First-principles data

r2SCAN+U gives Nd4Ni3O8(101) surface (I4/mmm, #139) (a half layer of O termination above Nd, O, Nd, O and NiO) an outward shift δz of outer O atoms with respect to mid-slab of -0.04 Å.
DFT (r2SCAN) predicts that CuPt2Zn(101) surface (I4/mmm, #139) (a half layer of Zn termination above Pt) has an outward shift δz of outer Zn atoms with respect to mid-slab of -0.22 Å.
DFT (r2SCAN) gives Sb5Sc6Se(131) surface (C2/m, #12) (Sb5Sc6Se termination above Sb5Sc6Se) an outward shift δz of outer Sc atoms with respect to mid-slab of -0.18 Å, an outward shift δz of outer Sb atoms with respect to mid-slab of 0.18 Å and an outward shift δz of outer Se atoms with respect to mid-slab of -0.05 Å.
r2SCAN+rVV10 predicts that C6H4AgN5(122) surface (P-1, #2) (AgCN5H3 termination above C5H) has an outward shift δz of outer C atoms with respect to mid-slab of 0.06 Å, an outward shift δz of outer H atoms with respect to mid-slab of 0.13 Å and an outward shift δz of outer Ag atoms with respect to mid-slab of -0.46 Å.
r2SCAN+U gives the (0001) surface of NiSnTeO6 (P-31c) (ending in half a plane of NiTe over 3 O) an outward shift δz of outer Ni atoms with respect to mid-slab of -1.30 Å and an outward shift δz of outer Te atoms with respect to mid-slab of -0.10 Å.
DFT (r2SCAN) gives the (10-10) surface of SmAgSi (P-62m) (ending in half a plane of SmAgSi over Ag) an outward shift δz of outer Ag atoms with respect to mid-slab of -0.34 Å, an outward shift δz of outer Si atoms with respect to mid-slab of -0.05 Å and an outward shift δz of outer Sm atoms with respect to mid-slab of -0.10 Å.
DFT (r2SCAN) gives HfMn2Ta(101) surface (P4/mmm, #123) (a half layer of Ta termination above Mn) an outward shift δz of outer Ta atoms with respect to mid-slab of -0.21 Å.
DFT (r2SCAN) predicts that the (101) surface of SrIrPdGaSn (P4/nmm) (ending in half a plane of Sr over PdGa) has an outward shift δz of outer Sr atoms with respect to mid-slab of -0.19 Å.
DFT (r2SCAN) gives BaSn2(10-11) surface (P-3m1, #164) (Sn termination above Ba) an outward shift δz of outer Sn atoms with respect to mid-slab of -0.13 Å.
r2SCAN+U gives B2CoO6Sr2(11-2) surface (C2/m, #12) (O termination above O and Sr) an outward shift δz of outer O atoms with respect to mid-slab of -0.42 Å.
DFT (r2SCAN) predicts that TiAl3-type Ga3Nb(112) surface (Ga3Nb termination above Ga3Nb) has an outward shift δz of outer Nb atoms with respect to mid-slab of -0.10 Å.
DFT (r2SCAN) predicts that B2Ba2MgO6(0001) surface (R-3m, #166) (Ba termination above BO3) has an outward shift δz of outer Ba atoms with respect to mid-slab of -0.17 Å.
DFT (r2SCAN) gives CaLiSi2(100) surface (Pnma, #62) (a half layer of Li termination above Ca) an outward shift δz of outer Li atoms with respect to mid-slab of -0.15 Å.
DFT (r2SCAN) predicts that B2C2Mg(110) surface (Pnnm, #58) (B termination above C and B) has an outward shift δz of outer B atoms with respect to mid-slab of -0.14 Å.
DFT (r2SCAN) gives MoW(001) surface (P4/nmm, #129) (a half layer of Mo termination above MoW) an outward shift δz of outer Mo atoms with respect to mid-slab of -0.27 Å.
r2SCAN+rVV10 gives Nb2S11Tl4(001) surface (P-1, #2) (S termination above Tl) an outward shift δz of outer S atoms with respect to mid-slab of 0.04 Å.
DFT (r2SCAN) predicts that the (010) surface of NbSi (Cmcm) (ending in Nb over Si) has an outward shift δz of outer Nb atoms with respect to mid-slab of -0.09 Å.
DFT (r2SCAN) predicts that EuPt2(100) surface (Fd-3m, #227) (a half layer of Pt termination above Eu) has an outward shift δz of outer Pt atoms with respect to mid-slab of -0.21 Å.
r2SCAN+rVV10 predicts that AuEuSb(10-10) surface (P6_3/mmc, #194) (a half layer of Eu termination above AuSb) has an outward shift δz of outer Eu atoms with respect to mid-slab of -0.34 Å.
DFT (r2SCAN) gives C15 LaRh2(100) surface (Fd-3m, #227) (a half layer of La termination above 2 Rh) an outward shift δz of outer La atoms with respect to mid-slab of -0.24 Å.
DFT (r2SCAN) gives the (001) surface of CaNiIn2 (Cmcm) (ending in In over CaNi) an outward shift δz of outer In atoms with respect to mid-slab of -0.05 Å.
r2SCAN+rVV10 predicts that InSe(010) surface (Pnnm, #58) (Se termination above In) has an outward shift δz of outer Se atoms with respect to mid-slab of 0.55 Å.
DFT (r2SCAN) predicts that CHf2N4(0001) surface (P-3m1, #164) (N termination above Hf) has an outward shift δz of outer N atoms with respect to mid-slab of 0.10 Å.
r2SCAN+rVV10 predicts that wurtzite HgSe(21-30) surface (HgSe termination above HgSe) has an outward shift δz of outer Hg atoms with respect to mid-slab of -0.98 Å and an outward shift δz of outer Se atoms with respect to mid-slab of 0.32 Å.
r2SCAN+U+rVV10 predicts that F2FeN(401) surface (C2/m, #12) (F termination above Fe) has an outward shift δz of outer F atoms with respect to mid-slab of -0.50 Å.
DFT (r2SCAN) gives CuLa2Pt3Si4(112) surface (P-4m2, #115) (PtSi termination above La2PtCuSi2) an outward shift δz of outer Si atoms with respect to mid-slab of -0.23 Å and an outward shift δz of outer Pt atoms with respect to mid-slab of -0.34 Å.
DFT (r2SCAN) gives SZr(001) surface (P4/nmm, #129) (S termination above Zr) an outward shift δz of outer S atoms with respect to mid-slab of 0.04 Å.
DFT (r2SCAN) gives wurtz-stannite Cu2MnS4Si(010) surface (2 S termination above 2 Cu) an outward shift δz of outer S atoms with respect to mid-slab of 0.07 Å.
DFT (r2SCAN) predicts that the (10-14) surface of SrGa2Sb2O7 (R32) (ending in O over Ga, O and SbO) has an outward shift δz of outer O atoms with respect to mid-slab of -0.15 Å.
DFT (r2SCAN) gives rhombohedral K2O3Sn2(0001) surface (R-3m, #166) (a half layer of K termination above Sn) an outward shift δz of outer K atoms with respect to mid-slab of -0.15 Å.